Computed values

F6GaNi in R-3 by PBEsol+SOC (remark: other calculations of this phase find no net moment) → total spin moment 1.01 μB/formula unit
Ag2ZnGeS4 in I-42m by r2SCAN meta-GGA → total spin moment 0.00 μB/formula unit
Ag6BiCl12 in R-3 by r2SCAN+rVV10 → total spin moment 0.78 μB/formula unit
BaMnNiSb2 in F222 by DFT-LDA (remark: another spin order may be lower) → total spin moment 3.30 μB/formula unit
NiMnF6 in R-3 by r2SCAN+U → total spin moment 5.00 μB/formula unit
CoGa3Si2Y3 in P-62m by r2SCAN meta-GGA → total spin moment 0.00 μB/formula unit
CdMnO3Zn in P-3m1 by r2SCAN meta-GGA (remark: not the ground state) → total spin moment 5.00 μB/formula unit
Ni3Pd2 in Immm by DFT (PBEsol) (remark: another spin order may be lower) → total spin moment 2.77 μB/formula unit
AgAs2GaK2 in Ibam by r2SCAN+rVV10 → total spin moment 0.00 μB/formula unit
Fe10GaSn5 in Immm by r2SCAN meta-GGA (remark: another spin order may be lower) → total spin moment 23.72 μB/formula unit
Ta3Co7MoAl in P3m1 by r2SCAN meta-GGA (remark: doubtful; another spin order may be lower) → total spin moment 1.12 μB/formula unit
Au4Mn2Pd3 in C2/m by r2SCAN meta-GGA → total spin moment 0.00 μB/formula unit